First-principles data

r2SCAN+U+rVV10 run on Cl6 Co1 Ni2 [C2/m] finished: unit-cell volume = 364.3 Å³, number of atoms in the cell = 18
MEAM (force field) run on Co2 Fe1 [P-3m1] finished: unit cell volume = 34.10 Å³, number of formula units Z = 1
r²SCAN run on C4 Ge1 Pb5 [P3m1] finished: conventional cell volume = 210.7 Å³, number of formula units Z = 1
LDA run on Cd2SnPbPSb3 [P1] finished: unit cell volume (8 atoms) = 250.1 Å³
PBE run on NbMoSi [P-62m] finished: unit cell volume = 139.7 Å³, number of atoms in the cell = 9
r2SCAN+SOC run on F6 Ra1 W1 [R-3m] (remark: doubtful: it relaxed to a cell whose proportions differ from the given one's by over 8%) finished: volume of the conventional unit cell (hexagonal axes, Z = 3) = 379.5 Å³
r²SCAN run on Ga1 Os1 Tl1 [I4mm] finished: unit cell volume (6 atoms) = 107.4 Å³
GFN1-xTB (tight binding) run on Mo2 Nb2 Se7 Te1 [P3m1] finished: volume of the conventional unit cell (12 atoms) = 222.3 Å³
HSE06 run on Be1 O12 P4 Sr1 [C2] finished: unit-cell volume (36 atoms) = 562.3 Å³
mBEEF run on potassium hexafluorotantalate (KTaF6) [P4_2/mcm] finished: cell volume = 267.5 Å³, number of atoms in the cell = 16
PBEsol run on C2 Si1 Ti1 [P6_3mc] finished: conventional cell volume = 92.45 Å³, number of formula units Z = 2
r²SCAN run on B2 Be2 H11 Li1 [I-4] finished: cell volume V = 572.2 Å³, number of atoms in the cell = 64
HSE06 run on Ag1 Lu1 Se2 [Pnma] finished: cell volume V (Z = 4) = 396.3 Å³
SevenNet-l3i5 (machine-learned potential) run on tin carbide (SnC) [P3m1] finished: conventional cell volume (Z = 5) = 163.9 Å³
vdW-DF3-opt2 run on Ag1 Ba2 Rh1 [P6_3/mmc] finished: cell volume (Z = 2) = 296.9 Å³, volume per atom = 37.11 Å³
r²SCAN run on Au1 Rh1 V1 [I4mm] finished: cell volume = 89.63 Å³, number of atoms in the cell = 6
r²SCAN run on As1 Mn1 Ni1 [P6_3mc] finished: unit cell volume (6 atoms) = 84.90 Å³, volume per atom = 14.15 Å³
r2SCAN+rVV10 run on Al1 In1 Po1 Te4 [I-4] finished: cell volume V = 473.9 Å³, number of formula units Z = 2
EAM (force field) run on Mo2WPt6Cu3 [Cmmm] finished: volume of the unit cell = 347.4 Å³, number of formula units Z = 2
r2SCAN+rVV10 run on CoS [C2/m] finished: unit cell volume (8 atoms) = 132.6 Å³, volume per atom = 16.57 Å³
r²SCAN run on Ca9 Li1 [R-3m] finished: unit-cell volume (hexagonal axes, Z = 3) = 1245 Å³
HSE12s run on Ge1 Hf2 [I4/mcm] finished: cell volume (12 atoms) = 232.6 Å³
r2SCAN+rVV10 run on F6 Li1 Rb1 Rh1 [P312] finished: conventional cell volume (Z = 1) = 142.6 Å³
r²SCAN run on copper(I) oxide (Cu2O) [Pn-3m] finished: volume of the conventional unit cell (6 atoms) = 77.17 Å³
PET-MAD-S 1.6+D3(BJ) (machine-learned potential) run on Al2 As1 Ga3 P4 [Cm] finished: cell volume = 410.8 Å³, number of formula units Z = 2
r²SCAN run on Au4 N3 Ti4 [R-3m] finished: cell volume V (hexagonal axes, Z = 3) = 433.0 Å³
r2SCAN+rVV10 run on Cs2 F10 K2 Mg3 [I4/mmm] finished: unit cell volume (Z = 2) = 497.4 Å³, volume per atom = 14.63 Å³
r2SCAN+rVV10 run on Bi1 Cd1 K2 Sb1 Sr1 [Pmc2_1] finished: volume of the conventional unit cell (Z = 2) = 407.8 Å³
PBEsol run on americium oxychloride (AmOCl) [P4/nmm] finished: volume of the conventional unit cell (6 atoms) = 103.3 Å³, volume per atom = 17.22 Å³
MACE-MPA-0 (machine-learned potential) run on ordered Zr0.5Ti0.5O2 [I-4m2] finished: conventional cell volume = 161.0 Å³, number of atoms in the cell = 12
HSE06 run on Rb2SrCr2O8 [R-3m] finished: cell volume (hexagonal axes, Z = 3) = 636.5 Å³
PBEsol run on CsInCdBr6 [P312] finished: volume of the conventional unit cell (Z = 1) = 345.3 Å³